Calculated properties

Crystal; Space group; Functional; Remark; Result; observed
rhombohedral NaScGa₂I₆; R3; r2SCAN+rVV10; -; "E_above_hull 91 meV atom⁻¹; cohesive energy per atom 2.95 eV per atom; mass per unit volume 4.32 g/cm3; SOC-corrected formation energy -0.926 eV per atom"; -
cubic RaSnO₃; Pm3̄m; r2SCAN; -; "E_above_hull 0.0 meV atom⁻¹; cohesive energy per atom 5.01 eV per atom; mass per unit volume 8.93 g/cm3; SOC-corrected formation energy -2.358 eV per atom"; -
SrZnMnSe3; Cmcm; r2SCAN; -; "E_above_hull 86 meV atom⁻¹; cohesive energy per atom 3.65 eV per atom; mass per unit volume 5.19 g/cm3"; -
triclinic C₁₈H₁₃ClN₂O; P1̄; r2SCAN+rVV10; -; "E_above_hull 257 meV atom⁻¹; cohesive energy per atom 5.26 eV per atom; mass per unit volume 1.49 g/cm3"; -
monoclinic CsInSe₂; C2/c; r2SCAN+rVV10; -; "E_above_hull 0.0 meV atom⁻¹; cohesive energy per atom 3.36 eV per atom; mass per unit volume 4.78 g/cm3"; -
monoclinic AcCrO₄Br; C2/m; r2SCAN; -; "E_above_hull 0.0 meV atom⁻¹; cohesive energy per atom 5.33 eV per atom; mass per unit volume 5.03 g/cm3; SOC-corrected formation energy -2.509 eV per atom"; -
Ca3Fe2W2O12; Pm; r2SCAN+U; -; "E_above_hull 70 meV atom⁻¹; mass per unit volume 5.79 g/cm3"; -
orthorhombic NiScO(BO₃); Pmc2₁; r2SCAN+U; -; "E_above_hull 22 meV atom⁻¹; mass per unit volume 4.17 g/cm3"; -
monoclinic KTlCdTe₂; C2/m; r2SCAN+rVV10; -; "E_above_hull 34 meV atom⁻¹; cohesive energy per atom 2.61 eV per atom; mass per unit volume 5.59 g/cm3; SOC-corrected formation energy -0.663 eV per atom"; -
rhombohedral Rb₃Er₃PaS₈; R3̄m; r2SCAN+rVV10; 4f levels left out; "E_above_hull 11 meV atom⁻¹; mass per unit volume 4.87 g/cm3; net magnetic moment excluding 4f moments 0.00 μB per formula unit; SOC-corrected formation energy -2.110 eV per atom"; -
monoclinic EuLuF₅; C2/c; r2SCAN; -; "E_above_hull 0.0 meV atom⁻¹; cohesive energy per atom 5.84 eV per atom; mass per unit volume 7.57 g/cm3"; -
monoclinic Dy₄Si₃S₁₂; P2₁/c; r2SCAN; 4f levels left out; "E_above_hull 0.0 meV atom⁻¹; mass per unit volume 4.26 g/cm3"; density = 4.341 g/cm³ (monoclinic, single crystal, calculated from X-ray cell)
orthorhombic Ba₃Ag; Cmcm; r2SCAN; -; "E_above_hull 9 meV atom⁻¹; cohesive energy per atom 2.37 eV per atom; mass per unit volume 4.29 g/cm3"; -
orthorhombic Cs₃KS₄; Immm; r2SCAN+rVV10; -; "E_above_hull 59 meV atom⁻¹; cohesive energy per atom 3.04 eV per atom; mass per unit volume 3.21 g/cm3"; -
tetragonal Cs₃Pb₂Br₇; I4/mmm; r2SCAN+rVV10; -; "E_above_hull 31 meV atom⁻¹; cohesive energy per atom 3.13 eV per atom; mass per unit volume 4.50 g/cm3; SOC-corrected formation energy -1.510 eV per atom"; -
monoclinic MnSn₂F₆; C2/c; r2SCAN+U+rVV10; -; "E_above_hull 87 meV atom⁻¹; mass per unit volume 4.28 g/cm3; SOC-corrected formation energy -2.504 eV per atom"; -